TaNb₂VN₄ (Pmm2, #25) | HSE06 | theoretical bandgap energy 0.0 eV
Mo9O25 (Pc) | r2SCAN+U | theoretical bandgap energy 0.7 eV
C₁₅H₁₈ClNO (P2₁, #4) | r2SCAN+rVV10 | theoretical bandgap energy 4.3 eV
MgTiN₂ (R3̄m, #166) | HSE06 | theoretical bandgap energy 1.3 eV